First-principles data

compound, symmetry, theory, result
Y2MoC2, "P42/mnm, no. 136", DFT-r2SCAN, EFG Vzz (Y) -13.6 ×10²¹ V/m²; EFG asymmetry (Y) 0.05; EFG Vzz (Mo) -8.58 ×10²¹ V/m²; EFG asymmetry (Mo) 0.13; magnitude of e²qQ/h at the Mo site 4.57 MHz; highest Mo NQR frequency 1.37 MHz
Ga2SBr2, "P21/m, no. 11", r2SCAN+rVV10, EFG Vzz (Ga) -16.6 ×10²¹ V/m²; EFG asymmetry (Ga) 0.34; magnitude of e²qQ/h at the Ga site 68.5 MHz; highest Ga NQR frequency 34.9 MHz; EFG Vzz (S) -13.0 ×10²¹ V/m²; EFG asymmetry (S) 0.45
SrLaCuSe3, "Cmcm, no. 63", r2SCAN+rVV10, EFG Vzz (Sr) -3.30 ×10²¹ V/m²; EFG asymmetry (Sr) 0.52; magnitude of e²qQ/h at the Sr site 24.3 MHz; highest Sr NQR frequency 3.96 MHz; EFG Vzz (La) 2.66 ×10²¹ V/m²; EFG asymmetry (La) 0.35
palladium(IV) oxide, "R-3m, no. 166", r2SCAN+rVV10, EFG Vzz (O) -5.57 ×10²¹ V/m²; EFG asymmetry (O) 0.00; magnitude of e²qQ/h at the O site 3.45 MHz; highest O NQR frequency 1.03 MHz
Ti6Pd5Sb, "Cmmm, no. 65", DFT-r2SCAN, EFG Vzz (Sb) -15.0 ×10²¹ V/m²; EFG asymmetry (Sb) 0.11; magnitude of e²qQ/h at the Sb site 197 MHz; highest Sb NQR frequency 59.1 MHz
CsKBaCdBi2, "Pmc21, no. 26", r2SCAN+rVV10, EFG Vzz (Cd) -3.38 ×10²¹ V/m²; EFG asymmetry (Cd) 0.60
SnRuSe, "P21/c, no. 14", DFT-r2SCAN, EFG Vzz (Se) 4.02 ×10²¹ V/m²; EFG asymmetry (Se) 0.94
Sr2In5Sn4, "C2/m, no. 12", DFT-r2SCAN, EFG Vzz (Sr) -2.10 ×10²¹ V/m²; EFG asymmetry (Sr) 0.45; magnitude of e²qQ/h at the Sr site 15.5 MHz; highest Sr NQR frequency 2.54 MHz
Sm3ReO7, Amm2, DFT-r2SCAN, EFG Vzz (Re) -17.9 ×10²¹ V/m²; EFG asymmetry (Re) 0.18; magnitude of e²qQ/h at the Re site 842 MHz; highest Re NQR frequency 251 MHz
Ti2AlSi2, P4/mbm, DFT-r2SCAN, EFG Vzz (Ti) 2.88 ×10²¹ V/m²; EFG asymmetry (Ti) 0.09; magnitude of e²qQ/h at the Ti site 17.2 MHz; highest Ti NQR frequency 3.69 MHz; EFG Vzz (Al) -0.01 ×10²¹ V/m²; EFG Vzz (Si) -2.51 ×10²¹ V/m²
Sr2PdZnAl6, "R-3, no. 148", DFT-r2SCAN, EFG Vzz (Sr) -7.28 ×10²¹ V/m²; EFG asymmetry (Sr) 0.00; magnitude of e²qQ/h at the Sr site 53.7 MHz; highest Sr NQR frequency 8.95 MHz; EFG Vzz (Pd) 0.88 ×10²¹ V/m²; EFG asymmetry (Pd) 0.00
ScMg5, "Cmmm, no. 65", DFT-r2SCAN, EFG Vzz (Sc) -0.23 ×10²¹ V/m²; EFG asymmetry (Sc) 0.98; magnitude of e²qQ/h at the Sc site 1.24 MHz; highest Sc NQR frequency 0.239 MHz